A neutral S vacancy in SrS (space group Pm-3m) (S-rich) was studied in r2SCAN meta-GGA, where its unrelaxed formation energy equals 5.07 eV.
Within r2SCAN meta-GGA, the yttrium rhodium boride YRh4B4 (space group P4_2/n, #86) is found to have a states at the Fermi level of 0.24 per eV per atom.
ScInTe2 (space group R-3m) was studied in r2SCAN+rVV10, where its bulk modulus equals 37 GPa.
Within r2SCAN+rVV10, LaCeGeI2 (space group P3m1, #156) is found to have a net moment of 0.00 μB per atom.